Task: estimate the DFT-r2SCAN result for Ti2IrCo2NiAl2 (#115).
Answer: lattice parameter a 4.195 Å, unit-cell edge length c 5.929 Å, density ρ 8.250 g/cm3, average distance from each atom to its closest neighbor 2.559 Å and Ni–neighbour distance averaged over the 8 closest atoms 2.552 Å